DFT results

AgAlBr4 (P-42c) by r²SCAN+rVV10 → average net Bader charge per Ag atom 0.49 e, average net Bader charge per Al atom 2.36 e, average net Bader charge per Br atom -0.71 e
Pt2ZrSi (Cmcm) by r2SCAN → 11 component of the elastic stiffness tensor in Voigt notation 321 GPa, 12 component of the elastic stiffness tensor in Voigt notation 153 GPa, 13 component of the elastic stiffness tensor in Voigt notation 166 GPa, 22 component of the elastic stiffness tensor in Voigt notation 331 GPa, 23 component of the elastic stiffness tensor in Voigt notation 126 GPa, 33 component of the elastic stiffness tensor in Voigt notation 410 GPa
Ni2CoSi (P4/mmm) by r2SCAN → average net Bader charge per Ni atom -0.18 e, average net Bader charge per Co atom -0.04 e, average net Bader charge per Si atom 0.41 e
In2Al3P3As2(010) surface (Cm), 8.1 Å thick film by PBEsol → CBM depth below vacuum 4.23 eV
AgAl4 (R-3m), -2% [11-20] uniaxial strain by HSE06 → electronic density of states near the Fermi level (within about 0.2 eV) 0.250 states/eV per atom, total energy per atom referenced to zero strain 3.320 meV/atom, uniaxial stress σ (positive in tension) -2.569 GPa
CoHC5O4 (C2/m) by r2SCAN → absolute value of the nuclear quadrupole coupling constant of hydrogen 0.197 MHz, highest nuclear quadrupole resonance frequency of hydrogen 0.150 MHz
amorphous Ga24Ge14Se62 by r²SCAN with HSE06's shift (remark: a learned potential made the glass) → optical constant n at 1550 nm 2.575
CeIr2B(11-20) surface (P6_222) by r2SCAN → γ_surf 1.61 J/m²
C10H18N2O6Zn2 (P2_1/c) by r²SCAN+rVV10 → rms vibrational amplitude of nitrogen along a single axis at T = 298 K 0.110 Å, rms vibrational amplitude of hydrogen along a single axis at T = 298 K 0.180 Å, rms vibrational amplitude of zinc along a single axis at T = 298 K 0.114 Å, rms vibrational amplitude of carbon along a single axis at T = 298 K 0.123 Å, rms vibrational amplitude of oxygen along a single axis at T = 298 K 0.141 Å
Ba2Cr3As2O2 (I4/mmm), neutral vacancy on the Cr sublattice, Wyckoff 2a, (x, y, z) = (0, 0, 0), Cr-rich chemical potentials by r2SCAN → unrelaxed E_form 3.88 eV, net magnetic moment change Δμ 5 μ_B
CoMgIn3 (Pm-3m) by PBEsol → electronic density of states near the Fermi level (within about 0.2 eV) 0.534 states/eV per atom
Ba4Ga2O7 (P2_1/c), vacancy on the Ga sublattice, Wyckoff 4e, x = 0.07, y = 0.07, z = 0.2 by r²SCAN with HSE06 band edges → E(0/−1) - E_VBM 1.61 eV, E_CBM - E(0/−1) 3.43 eV, E(−1/−3) - E_VBM 2.33 eV, E_CBM - E(−1/−3) 2.72 eV
Sn3Ge2Si7 (P3m1), (11-20) in-plane biaxial strain of -2% by MACE-MPA-0 (machine-learned potential) → average volume per atom 23.9 Å^3/atom
Hg2Mo2O7 (P-1) by r2SCAN → average volume per atom 15.1 Å^3/atom
Co2OF3 (Cmcm) by r²SCAN+U → shortest Co–O distance 1.74 Å, shortest Co–F distance 1.98 Å
Ni3Cu7 (C2/m), +3% biaxial strain in the (010) plane by r2SCAN → lattice parameter a 13.13 Å, cell length b 3.398 Å, c-axis length 5.158 Å, volumetric mass density 9.154 g/cm³, average nearest-neighbour interatomic distance 2.480 Å, smallest first-neighbour distance of nickel 2.472 Å
single-layer SnO on a Nb2CS2 electrode by r²SCAN+rVV10 → work of adhesion W_adh for rigid separation 0.260 J/m², vertical distance between the monolayer and the surface 3.448 Å, contact work function 5.822 eV, sheet-induced vacuum level shift -0.592 eV
monolayer TiS3 on Ru(11-20) by r²SCAN+rVV10 (remark: the sheet didn't stay whole) → work of adhesion W_adh for rigid separation 5.089 J/m², vertical distance between the monolayer and the surface 1.684 Å, contact work function 4.464 eV, sheet-induced vacuum level shift 0.413 eV
Sr2BiBr2 (I4/mmm) by SevenNet-0 (machine-learned potential) → lowest q = 0 optical phonon frequency ν_opt (minus sign if imaginary) 45.29 cm⁻¹
CoNi2Al2, (10-11) film, about 9 Å thick (on the ordered crystal's own axes) by HSE12s (remark: doubtful) → near-E_F spin polarization 29.54 %
Nb4AlN3 (P63/mmc) by PBEsol → average volume per atom 12.2 Å^3/atom
Nb5Ni4As4 (I4/m) by r2SCAN → average net Bader charge per Nb atom 0.94 e, average net Bader charge per Ni atom -0.12 e, average net Bader charge per As atom -1.06 e
HfMoTc2(331) surface (Fm-3m) by r2SCAN → γ_surf 3.03 J/m²
Rh2CrSi (I4/mmm) by r2SCAN → average volume per atom 13.0 Å^3/atom